{"formula": "BaSi3", "sg": "#194", "case": "wavelength: 633, thickness: 10", "xc": "PBE", "CIELAB chroma": 3, "solar absorptance of a flat surface [%]": 45, "width of the hyperbolic energy window [eV]": 0.65, "reflectance difference between polarizations at 633 nm [points]": 27}
{"formula": "LiMgIn4", "sg": "P4/mmm", "case": "wavelength: 300, thickness: 10", "xc": "PBE", "CIELAB chroma": 1, "solar absorptance of a flat surface [%]": 13, "luminous transmittance in daylight (10 nm film) [%]": 20, "width of the hyperbolic energy window [eV]": 0.00, "reflectance difference between polarizations at 300 nm [points]": 1}
{"formula": "ordered SrIn2.5Al0.5", "sg": "#123", "case": "wavelength: 532, thickness: 10", "xc": "PBEsol", "CIELAB chroma": 3, "solar absorptance of a flat surface [%]": 18, "luminous transmittance in daylight (10 nm film) [%]": 27, "width of the hyperbolic energy window [eV]": 0.00, "reflectance difference between polarizations at 532 nm [points]": 0}
{"formula": "Cr2B3", "sg": "Cmcm", "case": "wavelength: 450, thickness: 10", "xc": "PBEsol", "CIELAB chroma": 3, "solar absorptance of a flat surface [%]": 39, "luminous transmittance in daylight (10 nm film) [%]": 28, "width of the hyperbolic energy window [eV]": 0.00, "reflectance difference between polarizations at 450 nm [points]": 14}